Computed values

Crystal, Symmetry, System, Method, Result
orthorhombic Au3Mg3Zn2, Immm, -, r2SCAN, single-crystal elastic constant C44 1.4 GPa; single-crystal elastic constant C55 57.4 GPa; single-crystal elastic constant C66 58.0 GPa
CaGa2S4, Cccm, at 300 K, r2SCAN, "median vg (heat carriers, highest-κ direction) 2.6 km/s; median lifetime of the phonons responsible for heat conduction along the easiest heat-flow direction 6.1 ps"
La4AuGe3, Pmm2, (001) surface, RPBE, E_ads(N) from RPBE -0.87 eV
tetragonal Ba2KNb3O10, P4/mmm, -, r2SCAN, mean atomic volume 15.3 A^3/atom